{"formula": "monoclinic Cr-Pd-Au compound Cr2Pd4Au3", "sg": "No. 12", "xc": "r2SCAN", "ΔEf [eV/atom]": -0.17}
{"formula": "trigonal Ta2CTe2", "sg": "No. 164", "xc": "r²SCAN+rVV10", "ΔEf [eV/atom]": -0.56}